Simulation summary

1. Ge3 S1 Se4 Sn2 [Cm]: DFT-r2SCAN unit-cell volume 499.0 Å³, number of atoms in the cell 20
2. silicon disulfide (SiS2) [Pna2_1]: DFT-PBEsol cell volume V (12 atoms) 257.5 Å³
3. Au9 Ca3 Ga2 [Pnnm]: DFT-r2SCAN unit cell volume (28 atoms) 572.3 Å³, volume per atom 20.44 Å³
4. Mo1 Ta1 [Cmme]: DFT-PBEsol unit cell volume 131.2 Å³, number of formula units Z 4
5. Ga1 Pd2 Y1 [Fm-3m]: HISS cell volume (16 atoms) 286.2 Å³
6. Y5 Zn1 [P4/mmm]: HISS cell volume 185.9 Å³, number of formula units Z 1
7. Ta2Mo [I4/mmm]: EAM (force field) conventional cell volume (6 atoms) 102.8 Å³
8. As1 V1 Zr1 [I4/mmm]: SevenNet-l3i5 (machine-learned potential) volume of the conventional unit cell (12 atoms) 199.0 Å³
9. InGaS3 [P61]: DFT-r2SCAN volume of the conventional unit cell (Z = 6) 718.5 Å³, volume per atom 23.95 Å³
10. Cd3 Se2 Te1 [Imm2]: DFT-HSE06 cell volume V 371.9 Å³, number of formula units Z 2
11. Al2 As4 P1 Sb3 [R3m]: DFT-PBEsol volume of the unit cell (hexagonal axes) 825.5 Å³, number of atoms in the cell 30, volume per atom 27.52 Å³
12. C2 Nb2 Ta1 [Immm]: DFT-PBEsol unit-cell volume 128.1 Å³, number of atoms in the cell 10
13. InAl5As5Sb [Cm]: MACE-MPA-0 (machine-learned potential) unit-cell volume 605.2 Å³, number of formula units Z 2
14. Au1 Mn1 [Pm-3m]: DFT-PBE (remark: not the ground state) unit cell volume 33.28 Å³, number of formula units Z 1
15. Hf3 S4 Se2 [C2/m]: r²SCAN+rVV10 cell volume V (Z = 2) 422.3 Å³
16. Cu4 K3 O4 Rb1 [Imm2]: DFT-r2SCAN volume of the unit cell 525.4 Å³, number of formula units Z 2
17. CeSi [Pnma]: DFT-r2SCAN volume of the conventional unit cell 195.5 Å³, number of formula units Z 4
18. F3 Li1 Ta1 [R-3]: DFT-PBE unit cell volume (hexagonal axes, 30 atoms) 331.2 Å³
19. Ga1 Ir7 [Fm-3m]: PET-MAD-S 1.6 (machine-learned potential) unit cell volume (32 atoms) 453.6 Å³
20. Ge1 Sb4 Si2 [P2_1/m]: DFT-PBE volume of the unit cell (14 atoms) 460.2 Å³
21. F6 Li2 Th1 [Fm-3m]: DFT-HSE06 unit cell volume (Z = 4) 382.7 Å³
22. B2 Nb1 Ti2 [P4/mbm]: DFT-r2SCAN unit cell volume (Z = 2) 120.4 Å³
23. LiCaFeN2 [P21/c]: DFT-r2SCAN unit-cell volume (20 atoms) 229.6 Å³, volume per atom 11.48 Å³
24. Cd1 Ga2 S3 Se1 [P1]: DFT (LDA) conventional cell volume 155.2 Å³, number of atoms in the cell 7, volume per atom 22.18 Å³